First-principles data

| compound | space group | measured | theory | result |
|---|---|---|---|---|
| triclinic Ru₄Rh₇Pt | P1̄ | - | r2SCAN meta-GGA | states at the Fermi level per eV per atom of its element (Ru 4d) 1.23; states at the Fermi level per eV per atom of its element (Rh 4d) 1.04; states at the Fermi level per eV per atom of its element (Pt 5d) 0.66 |
| tetragonal Mn₂HfS₄ | P4₁22 | - | r2SCAN meta-GGA | bulk modulus 72 GPa |
| rhombohedral SrRhH₆ | R3̄m | - | DFT (PBEsol) | energy of formation -0.11 eV per atom |
| cubic xenon | Fm3̄m | Xe (solid, Fm-3m): bulk modulus = 3.6 GPa (low-temperature solid) | rVV10 | bulk modulus 6 GPa |